DFT results

formula; symmetry; method; result
Y₂RhIrGa₂; Pmc2₁; r2SCAN meta-GGA; "bare plasma frequency ω_pl 2.84 eV; rms electron group velocity at E_F 2.96 ×10⁵ m/s; product of resistivity and mean free path 19.6 ×10⁻¹⁶ Ω m²; ω_p,min 2.46 eV; ω_p,max 3.34 eV; ρ_0λ along the best axis 15.2 ×10⁻¹⁶ Ω m²"
Ca₂AlTiO₆; P2₁/c; r2SCAN meta-GGA; "bare plasma frequency ω_pl 1.75 eV; rms electron group velocity at E_F 1.77 ×10⁵ m/s; product of resistivity and mean free path 30.7 ×10⁻¹⁶ Ω m²; ω_p,min 1.71 eV; ω_p,max 1.81 eV; ρ_0λ along the best axis 27.6 ×10⁻¹⁶ Ω m²"
La₆RuIr₂Cl₃; C2/m; r²SCAN+rVV10; "bare plasma frequency ω_pl 2.49 eV; rms electron group velocity at E_F 4.39 ×10⁵ m/s; product of resistivity and mean free path 37.2 ×10⁻¹⁶ Ω m²; ω_p,min 0.74 eV; ω_p,max 3.06 eV; ρ_0λ along the best axis 25.3 ×10⁻¹⁶ Ω m²"
Ba₂Ag₅AmS₆; C2/m; r2SCAN meta-GGA; "bare plasma frequency ω_pl 0.46 eV; rms electron group velocity at E_F 1.13 ×10⁵ m/s; product of resistivity and mean free path 319 ×10⁻¹⁶ Ω m²; ω_p,min 0.27 eV; ω_p,max 0.66 eV; ρ_0λ along the best axis 179 ×10⁻¹⁶ Ω m²"
VFe₂Pt₆; Fmmm; r2SCAN meta-GGA; "bare plasma frequency ω_pl 5.46 eV; rms electron group velocity at E_F 5.46 ×10⁵ m/s; product of resistivity and mean free path 10.5 ×10⁻¹⁶ Ω m²; ω_p,min 3.83 eV; ω_p,max 6.18 eV; ρ_0λ along the best axis 7.97 ×10⁻¹⁶ Ω m²"
CuSbTe; P2₁3; r2SCAN meta-GGA; "bare plasma frequency ω_pl 2.59 eV; rms electron group velocity at E_F 3.32 ×10⁵ m/s; product of resistivity and mean free path 25.9 ×10⁻¹⁶ Ω m²"
Rh9IrZn2; P4/mmm; r2SCAN meta-GGA; "bare plasma frequency ω_pl 4.71 eV; rms electron group velocity at E_F 3.43 ×10⁵ m/s; product of resistivity and mean free path 8.30 ×10⁻¹⁶ Ω m²; ω_p,min 3.76 eV; ω_p,max 5.12 eV; ρ_0λ along the best axis 7.15 ×10⁻¹⁶ Ω m²"
MgCo₂B₂; Fddd; r2SCAN meta-GGA; "bare plasma frequency ω_pl 1.63 eV; rms electron group velocity at E_F 3.68 ×10⁵ m/s; product of resistivity and mean free path 72.6 ×10⁻¹⁶ Ω m²; ω_p,min 0.90 eV; ω_p,max 2.13 eV; ρ_0λ along the best axis 45.1 ×10⁻¹⁶ Ω m²"
BaPtCuIn5; Imm2; r2SCAN meta-GGA; "bare plasma frequency ω_pl 4.31 eV; rms electron group velocity at E_F 7.21 ×10⁵ m/s; product of resistivity and mean free path 20.5 ×10⁻¹⁶ Ω m²; ω_p,min 3.70 eV; ω_p,max 4.89 eV; ρ_0λ along the best axis 16.0 ×10⁻¹⁶ Ω m²"
hexagonal ZrP; P63/mmc; r2SCAN meta-GGA; "bare plasma frequency ω_pl 3.20 eV; rms electron group velocity at E_F 4.84 ×10⁵ m/s; product of resistivity and mean free path 25.5 ×10⁻¹⁶ Ω m²; ω_p,min 2.52 eV; ω_p,max 3.50 eV; ρ_0λ along the best axis 22.3 ×10⁻¹⁶ Ω m²"
Ti₄C₃P; R3̄m; r2SCAN meta-GGA; "bare plasma frequency ω_pl 3.82 eV; rms electron group velocity at E_F 5.48 ×10⁵ m/s; product of resistivity and mean free path 18.6 ×10⁻¹⁶ Ω m²; ω_p,min 1.03 eV; ω_p,max 4.62 eV; ρ_0λ along the best axis 12.7 ×10⁻¹⁶ Ω m²"
InTi₄S₈; F4̄3m; r2SCAN meta-GGA; "bare plasma frequency ω_pl 0.36 eV; rms electron group velocity at E_F 0.97 ×10⁵ m/s; product of resistivity and mean free path 390 ×10⁻¹⁶ Ω m²"
Y₂Co₃Ge₅; Ibam; r2SCAN meta-GGA; "bare plasma frequency ω_pl 2.67 eV; rms electron group velocity at E_F 3.04 ×10⁵ m/s; product of resistivity and mean free path 23.0 ×10⁻¹⁶ Ω m²; ω_p,min 2.50 eV; ω_p,max 2.80 eV; ρ_0λ along the best axis 22.2 ×10⁻¹⁶ Ω m²"
Np₂Ir₃Zn; R3̄m; r2SCAN meta-GGA; "bare plasma frequency ω_pl 3.13 eV; rms electron group velocity at E_F 2.91 ×10⁵ m/s; product of resistivity and mean free path 16.8 ×10⁻¹⁶ Ω m²; ω_p,min 2.98 eV; ω_p,max 3.39 eV; ρ_0λ along the best axis 15.0 ×10⁻¹⁶ Ω m²"
Fe₂CuGa; P4/mmm; r2SCAN meta-GGA; "bare plasma frequency ω_pl 6.03 eV; rms electron group velocity at E_F 6.26 ×10⁵ m/s; product of resistivity and mean free path 10.1 ×10⁻¹⁶ Ω m²; ω_p,min 5.81 eV; ω_p,max 6.45 eV; ρ_0λ along the best axis 9.93 ×10⁻¹⁶ Ω m²"
Y₂Ni₄SbAs₃; P4̄m2; r2SCAN meta-GGA; "bare plasma frequency ω_pl 3.42 eV; rms electron group velocity at E_F 3.83 ×10⁵ m/s; product of resistivity and mean free path 18.3 ×10⁻¹⁶ Ω m²"
TaWAl₆; P4/mmm; r2SCAN meta-GGA; "bare plasma frequency ω_pl 3.44 eV; rms electron group velocity at E_F 4.09 ×10⁵ m/s; product of resistivity and mean free path 18.4 ×10⁻¹⁶ Ω m²; ω_p,min 3.26 eV; ω_p,max 3.52 eV; ρ_0λ along the best axis 16.7 ×10⁻¹⁶ Ω m²"
Sc₄ZnAl₃; R3̄m; r2SCAN meta-GGA; "bare plasma frequency ω_pl 3.48 eV; rms electron group velocity at E_F 4.52 ×10⁵ m/s; product of resistivity and mean free path 19.8 ×10⁻¹⁶ Ω m²; ω_p,min 3.42 eV; ω_p,max 3.51 eV; ρ_0λ along the best axis 19.4 ×10⁻¹⁶ Ω m²"
Ti₅Sn₂N₃; R3̄m; r2SCAN meta-GGA; "bare plasma frequency ω_pl 4.14 eV; rms electron group velocity at E_F 3.55 ×10⁵ m/s; product of resistivity and mean free path 11.7 ×10⁻¹⁶ Ω m²; ω_p,min 3.01 eV; ω_p,max 4.60 eV; ρ_0λ along the best axis 9.64 ×10⁻¹⁶ Ω m²"
Hf₆NiSb₂; P6̄2m; r2SCAN meta-GGA; "bare plasma frequency ω_pl 3.33 eV; rms electron group velocity at E_F 3.98 ×10⁵ m/s; product of resistivity and mean free path 18.2 ×10⁻¹⁶ Ω m²; ω_p,min 1.37 eV; ω_p,max 5.44 eV; ρ_0λ along the best axis 6.96 ×10⁻¹⁶ Ω m²"
Sr₈NiMn₂N₈; C2/m; r2SCAN meta-GGA; "bare plasma frequency ω_pl 1.00 eV; rms electron group velocity at E_F 1.73 ×10⁵ m/s; product of resistivity and mean free path 90.0 ×10⁻¹⁶ Ω m²; ω_p,min 0.24 eV; ω_p,max 1.68 eV; ρ_0λ along the best axis 32.6 ×10⁻¹⁶ Ω m²"
Ti₂Rh₅Al; Pbam; r2SCAN meta-GGA; "bare plasma frequency ω_pl 2.96 eV; rms electron group velocity at E_F 2.92 ×10⁵ m/s; product of resistivity and mean free path 17.9 ×10⁻¹⁶ Ω m²; ω_p,min 2.06 eV; ω_p,max 3.35 eV; ρ_0λ along the best axis 13.6 ×10⁻¹⁶ Ω m²"
ZrSn₃; Cmcm; r2SCAN meta-GGA; "bare plasma frequency ω_pl 3.51 eV; rms electron group velocity at E_F 5.74 ×10⁵ m/s; product of resistivity and mean free path 24.8 ×10⁻¹⁶ Ω m²; ω_p,min 2.31 eV; ω_p,max 4.12 eV; ρ_0λ along the best axis 18.9 ×10⁻¹⁶ Ω m²"
Ca₂Pd₅Zn₂Sb; P4/mbm; r2SCAN meta-GGA; "bare plasma frequency ω_pl 3.40 eV; rms electron group velocity at E_F 5.97 ×10⁵ m/s; product of resistivity and mean free path 27.9 ×10⁻¹⁶ Ω m²; ω_p,min 2.72 eV; ω_p,max 4.48 eV; ρ_0λ along the best axis 17.8 ×10⁻¹⁶ Ω m²"